First-principles data

tetragonal Ba<sub>2</sub>HfSe<sub>2</sub>S<sub>2</sub> (space group #139) | r2SCAN+rVV10 | VB1–VB2 splitting 0.05 eV